MnNi$_{2}$SnN (#123) / r²SCAN (remark: doubtful: the cell and its end members may not have kept one structure) / mixing energy relative to Mn$_{3}$SnN and Ni$_{3}$SnN in the Pm$\bar{3}$m structure: -60.52 meV/atom